r2SCAN meta-GGA run on zinc-blende MgSe (F-43m), temperature: 300, carriers: electrons, doping: 19 finished: ratio of the maximum n-type power factor along the best axis to the worst-axis power factor at the same carrier concentration (AMSET, 300 K) = 1.0, zT_max (n-type, 300 K, assumed κ_lat) = 0.11, conduction-band deformation potential = 3.1 eV, high-frequency dielectric constant ε∞ used in the AMSET calculation = 4.2, ε_static as supplied to AMSET = 6.6, effective polar optical phonon energy ħω_po = 43 meV